BaCu₄S₃ (150) (Cmcm, no. 63), top layer half a plane of Cu, then BaS₃, from the bulk band edges by HSE06 → conduction band minimum below the vacuum level 3.31 eV
Sr₂ZnNBi (010) (P2₁/m, no. 11), 6.3 Å slab by HSE06 (remark: doubtful) → conduction band minimum below the vacuum level 2.77 eV